Simulation summary

r2SCAN gives the potassium tin oxide K$_2$SnO$_2$ (Pbcn, no. 60) a magnetic moment per formula unit of 0.00 μB. LDA predicts that the bismuth ruthenium aluminum oxide Bi$_2$RuAlO$_6$ (C2/m, no. 12) has a magnetic moment of 0.00 μB per formula unit. r2SCAN+U+rVV10 predicts that CdI2-type CoBr$_2$ has a total magnetic moment per formula unit of 0.00 μB. r2SCAN predicts that the strontium chromium osmium oxide Sr$_5$Cr$_3$Os$_3$O$_{17}$ (Cm, no. 8) has a total magnetic moment of 0.00 μB/formula unit. r2SCAN predicts that intermetallic Sr$_2$Rh$_2$Zn (Immm, no. 71) has a total magnetic moment per formula unit of 0.00 Bohr magnetons. PBE gives CoBO$_3$ (R-3c, no. 167) a total spin moment of 0.00 μB/formula unit. HSE06+D3 gives AgBiOS (P4/nmm, no. 129) a net magnetic moment of 0.00 μB per formula unit. r2SCAN gives intermetallic NiPt$_2$ (Immm, no. 71) a M$_{tot}$ of 1.73 μB per formula unit. r2SCAN predicts that Sc2B (P-6m2) (remark: the magnetic order is undecided) has a magnetic moment of 0.98 μB per formula unit. HSE06 predicts that rocksalt NiO (remark: doubtful; other calculations of this phase find no net moment) has a total magnetic moment of 2.0 μB per formula unit. r2SCAN+rVV10 predicts that the yttrium scandium hafnium selenide YScHfSe$_5$ (Cmc2$_1$, no. 36) has a magnetic moment per formula unit of 0.00 μB. PBEsol predicts that the chromium germanide Cr$_3$Ge (Pm-3n, no. 223) has a total spin moment per formula unit of 0.00 μB. HSE06 gives the iron gallium carbide Fe$_2$GaC (P-6m2, no. 187) a net moment of 0.00 μB/formula unit. r2SCAN+rVV10 gives the barium zirconium oxide BaZrO$_3$ (Imma, no. 74) a net moment of 0.00 μB/formula unit. PBEsol predicts that the rhodium iridium beryllium silicide RhIrBeSi (F-43m, no. 216) has a total magnetic moment of 0.00 μB per formula unit. r2SCAN predicts that intermetallic VRu$_3$Ir$_2$ (P-62m, no. 189) has a total magnetic moment per formula unit of 0.00 Bohr magnetons. PBE gives double perovskite Ba$_2$LiOsO$_6$ a net magnetic moment of 0.54 μB/formula unit. PBEsol gives the barium iron hafnium oxide BaFe$_2$HfO$_6$ (R32, no. 155) (remark: another spin order may be lower) a total spin moment per formula unit of 6.06 μB. r2SCAN+U predicts that the sodium cobalt manganese oxide NaCoMn$_2$O$_6$ (Cm, no. 8) has a magnetic moment of 6.0 μB/formula unit. r2SCAN+rVV10 predicts that the potassium tungsten oxide KWO$_3$ (Pm-3m, no. 221) has a M$_{tot}$ of 0.00 μB per formula unit. r2SCAN gives RbOH (Pbcm, no. 57) a magnetic moment per formula unit of 0.00 μB. r2SCAN+rVV10 predicts that ilmenite-type MnGeO$_3$ has a magnetic moment per formula unit of 0.00 μB. r2SCAN predicts that Ra$_2$TiSi$_2$O$_8$ (P4bm, no. 100) has a net magnetic moment of 0.00 μB/formula unit. PBEsol predicts that the strontium rhodium iridium boride Sr$_2$Rh$_3$Ir$_2$B$_4$ (Fmmm, no. 69) has a M$_{tot}$ of 0.00 μB per formula unit. PBEsol gives intermetallic SrEuRu$_4$Al$_6$ (P6/mmm, no. 191) (remark: another spin order may be lower) a magnetic moment of 7.56 μB/formula unit. r2SCAN predicts that intermetallic PdFe (C2/m, no. 12) has a net moment per formula unit of 3.35 μB. r2SCAN+U gives hexagonal CsNiF3 (P63/mmc) a magnetic moment per formula unit of 2.0 μB. r2SCAN predicts that the magnesium zirconium carbide MgZr$_4$C$_3$ (R-3m, no. 166) has a M$_{tot}$ of 0.00 μB per formula unit. PBE gives ReMn2Ni3 (P4/mmm) a total magnetic moment per formula unit of 0.00 μB. r2SCAN gives intermetallic LaZn$_4$ (Cmcm, no. 63) a net magnetic moment of 0.00 μB/formula unit. r2SCAN+U predicts that the iron plutonium fluoride FePuF$_6$ (P-1, no. 2) has a magnetic moment of 0.00 μB per formula unit. WC gives L21 Co$_2$MnTi a total magnetic moment per formula unit of 4.94 Bohr magnetons.